Simulation summary

plutonium hafnium chloride PuHfCl$_6$ (C2/m) / r2SCAN+rVV10 / energy above the ground-state hull 66 meV atom⁻¹ / E$_{coh}$ 4.51 eV/atom / density of states at the Fermi level 0.20 per eV per atom / band-structure Sommerfeld coefficient γ$_{band}$ 3.68 mJ/(mol K²) / theoretical density 4.82 g/cm3 / ΔE$_f$ with SOC -2.191 eV/atom
LaMn3Cr4O12 (Im-3) / r2SCAN+U, quasi-harmonic to first order, at constant pressure, with the electrons' part, if any / isobaric heat capacity Cp at 300 K from r2SCAN with a Hubbard U correction 372 J/(mol K)
Ti$_3$Rh$_2$Pt intermetallic (P4/mmm) / r2SCAN meta-GGA / energy above the ground-state hull 35 meV atom⁻¹ / E$_{coh}$ 5.95 eV/atom / density of states at the Fermi level 0.89 per eV per atom / band-structure Sommerfeld coefficient γ$_{band}$ 12.60 mJ/(mol K²) / theoretical density 10.04 g/cm3 / ΔE$_f$ with SOC -0.838 eV/atom
Hf$_3$FeRh$_2$ intermetallic (P4/mmm), +2.4% (001) biaxial strain / PBEsol+DMFT / Sommerfeld coefficient γ 20.988 mJ/(mol K²)
zinc-blende manganese mononitride (MnN) (F$\bar{4}$3m) / PBEsol+DMFT / Sommerfeld coefficient γ 11.100 mJ/(mol K²)
lanthanum hafnium fluoride LaHf$_2$F$_{11}$ (Ibam) / r2SCAN meta-GGA / heat capacity at 50 K and constant volume 69 J/(mol K) / heat capacity at 100 K and constant volume 157 J/(mol K) / heat capacity at 200 K and constant volume 255 J/(mol K) / heat capacity at 298 K and constant volume 297 J/(mol K) / heat capacity at 600 K and constant volume 335 J/(mol K) / heat capacity at 1000 K and constant volume 343 J/(mol K)
Be2ScSbO6 (R-3) / r2SCAN, quasi-harmonic to first order, at constant pressure, with the electrons' part, if any / C$_P$ (r²SCAN, T = 300 K) 165 J/(mol K)
cobalt ruthenium phosphide CoRuP$_2$ (P2$_1$/m) / PBEsol+DMFT / Sommerfeld coefficient γ 2.816 mJ/(mol K²)
cesium nickel protactinium selenide CsNiPaSe$_3$ (P2$_1$/m) / r2SCAN+rVV10 / energy above the ground-state hull 63 meV atom⁻¹ / E$_{coh}$ 4.75 eV/atom / density of states at the Fermi level 0.32 per eV per atom / band-structure Sommerfeld coefficient γ$_{band}$ 4.56 mJ/(mol K²) / theoretical density 6.29 g/cm3 / ΔE$_f$ with SOC -1.315 eV/atom
YAgO3 (Pbcm) / r2SCAN meta-GGA / lattice vibrational entropy at 50 K 7.5 J/(mol K) / lattice vibrational entropy at 100 K 28.5 J/(mol K) / lattice vibrational entropy at 200 K 72.0 J/(mol K) / lattice vibrational entropy at 298 K 108.5 J/(mol K) / lattice vibrational entropy at 600 K 185.0 J/(mol K) / lattice vibrational entropy at 1000 K 246.0 J/(mol K)
ZrTiZnGa intermetallic (I$\bar{4}$m2) / PBEsol+DMFT / Sommerfeld coefficient γ 9.456 mJ/(mol K²)
sodium barium strontium antimonide Na$_3$BaSr$_2$Sb$_3$ (Amm2) / r2SCAN+rVV10 / heat capacity at 50 K and constant volume 107.1 J/(mol K) / heat capacity at 100 K and constant volume 178.2 J/(mol K) / heat capacity at 200 K and constant volume 211.5 J/(mol K) / heat capacity at 298 K and constant volume 218.7 J/(mol K) / heat capacity at 600 K and constant volume 223.2 J/(mol K) / heat capacity at 1000 K and constant volume 224.1 J/(mol K)